rhombohedral caesium germanium chloride, (10-10) surface, top layer Cl, then CsGe and, on the other side, top layer 2 Cl, then CsGe by r2SCAN+rVV10 -> mean specific surface energy 0.18 J/m², average of the principal surface stresses (mean of both faces, tension positive) 0.1 N/m
SrIrP in P213, No. 198, (111) surface, top layer Sr, then P and, on the other side, top layer Ir, then 3 P by DFT-r2SCAN -> mean specific surface energy 1.31 J/m², average of the principal surface stresses (mean of both faces, tension positive) 0.2 N/m
C10H14N2O8P2Zn2 in P21/c, No. 14, (10-1) surface, top layer a half-occupied layer of H, then HO (out of HO2), HP, CH, CO2, H, ZnN, C, C, C, C, C, C, ZnN, H, CO2, CH, H, HP, HO2 and 2 H and, on the other side, top layer H, then O (out of HO2), 2 H, a half-occupied layer of H and HO2 by r2SCAN+rVV10 -> mean specific surface energy 0.18 J/m², work of cleavage 22.4 meV Å⁻², ESS − EV (filled surface states) 0.42 eV, depth of empty surface states below the conduction band minimum 0.13 eV, average of the principal surface stresses (mean of both faces, tension positive) 0.2 N/m
ScHfAu2Ga2 in P-6m2, (0001) surface, ending in Au over Ga and, on the other side, ending in Sc over Au by DFT-r2SCAN -> mean specific surface energy 1.28 J/m², average of the principal surface stresses (mean of both faces, tension positive) 0.2 N/m
Ba2Ca2BiSbS in I4mm, No. 107, (101) surface, top layer Ba, then Sb and, on the other side, top layer CaS, then Ba and Bi by r2SCAN+rVV10 -> mean specific surface energy 0.66 J/m², average of the principal surface stresses (mean of both faces, tension positive) 0.4 N/m
Cu2HgSnTeS3 in Cm, No. 8, (110) surface, top layer a half-occupied layer of Hg, then Te and, on the other side, top layer a half-occupied layer of Hg, then S by DFT-r2SCAN -> mean specific surface energy 0.35 J/m², average of the principal surface stresses (mean of both faces, tension positive) 0.2 N/m
ErAgPb in P-62m, No. 189, (11-21) surface, top layer AgPb, then Er and, on the other side, top layer 2 Pb, then 2 Er by DFT-r2SCAN -> mean specific surface energy 0.97 J/m², average of the principal surface stresses (mean of both faces, tension positive) 0.7 N/m
HfCrC in P-62m, (0001) surface, ending in Hf3C over Cr3C2 and, on the other side, ending in Cr3C2 over Hf3C by DFT-r2SCAN -> mean specific surface energy 2.27 J/m², average of the principal surface stresses (mean of both faces, tension positive) 5.6 N/m
La16Al13 in P-62m, No. 189, (10-11) surface, top layer La2Al (out of La3Al2), then Al and, on the other side, top layer LaAl (out of La3Al2), then Al by DFT-r2SCAN -> mean specific surface energy 1.03 J/m², average of the principal surface stresses (mean of both faces, tension positive) 0.9 N/m
NiAuBi2 in P-3m1, No. 164, (0001) surface, top layer Bi, then Ni and, on the other side, top layer Au, then Bi by DFT-r2SCAN -> mean specific surface energy 0.79 J/m², average of the principal surface stresses (mean of both faces, tension positive) 1.2 N/m
alpha-WB in I41/amd, (101) surface, ending in half a plane of B over B and, on the other side, ending in half a plane of B over W and B by DFT-r2SCAN -> mean specific surface energy 3.60 J/m², average of the principal surface stresses (mean of both faces, tension positive) 3.4 N/m
RuIr2 in P-3m1, (10-10) surface, ending in Ru over Ir and, on the other side, ending in Ir over Ir by DFT-r2SCAN -> mean specific surface energy 3.13 J/m², average of the principal surface stresses (mean of both faces, tension positive) 3.2 N/m
SnVO2 in R-3m, (10-11) surface, ending in Sn over O and, on the other side, ending in O over V by DFT-r2SCAN -> mean specific surface energy 0.81 J/m², average of the principal surface stresses (mean of both faces, tension positive) 1.4 N/m
ordered Cd0.5Zn0.5Se in P-4m2, No. 115, (100) surface, top layer ZnSe, then CdSe and, on the other side, top layer CdSe, then ZnSe by r2SCAN+rVV10 -> mean specific surface energy 0.50 J/m², average of the principal surface stresses (mean of both faces, tension positive) 0.4 N/m
Ba2LaMoO6 in C2/m, No. 12, (11-1) surface, top layer O, then Ba and, on the other side, top layer O, then LaMoO2 by r2SCAN+U -> mean specific surface energy 0.80 J/m², ESS − EV (filled surface states) 0.26 eV, average of the principal surface stresses (mean of both faces, tension positive) 0.6 N/m
Cu2GaAlTe4 in I-42m, No. 121, (101) surface, top layer a half-occupied layer of Ga, then Te by r2SCAN+rVV10 -> mean specific surface energy 0.69 J/m², depth of empty surface states below the conduction band minimum 0.41 eV, average of the principal surface stresses (mean of both faces, tension positive) 0.8 N/m
Y2Co3Ni in R-3m, (10-11) surface, ending in Co over Y and, on the other side, ending in Y over Co2Ni by DFT-r2SCAN -> mean specific surface energy 1.76 J/m², average of the principal surface stresses (mean of both faces, tension positive) 3.5 N/m
HfZrAu4 in P4/mmm, (001) surface, ending in Au over Hf and, on the other side, ending in Au over Zr by DFT-r2SCAN -> mean specific surface energy 1.68 J/m², average of the principal surface stresses (mean of both faces, tension positive) 3.0 N/m
Cu2ZnSiSe3S in Cm, No. 8, (001) surface, top layer a half-occupied layer of Cu, then 2 Se and, on the other side, top layer a half-occupied layer of Cu, then SeS by DFT-r2SCAN -> mean specific surface energy 0.41 J/m², average of the principal surface stresses (mean of both faces, tension positive) -0.1 N/m
C15b Laves phase CaMgNi4, (100) surface, top layer a half-occupied layer of Ni, then Mg and, on the other side, top layer a half-occupied layer of Ni, then Ca by DFT-r2SCAN -> mean specific surface energy 1.55 J/m², average of the principal surface stresses (mean of both faces, tension positive) 1.6 N/m
Mg2HgCdS4 in I-42m, No. 121, (001) surface, top layer a half-occupied layer of HgCd, then 2 S by DFT-r2SCAN -> mean specific surface energy 0.67 J/m², ESS − EV (filled surface states) 0.36 eV, average of the principal surface stresses (mean of both faces, tension positive) 0.1 N/m
Cs2PdI2Br4 in I4/mmm, (101) surface, ending in half a plane of I over Cs and, on the other side, ending in half a plane of I over I by r2SCAN+rVV10 -> mean specific surface energy 0.26 J/m², average of the principal surface stresses (mean of both faces, tension positive) 0.2 N/m
AgInSeS in I212121, (101) surface, ending in Se over In and, on the other side, ending in Ag over S by r2SCAN+rVV10 -> mean specific surface energy 0.50 J/m², average of the principal surface stresses (mean of both faces, tension positive) 0.1 N/m
Y3WB7 in Cmcm, No. 63, (001) surface, top layer Y, then B and, on the other side, top layer B, then B and YWB by DFT-r2SCAN -> mean specific surface energy 2.43 J/m², average of the principal surface stresses (mean of both faces, tension positive) 1.4 N/m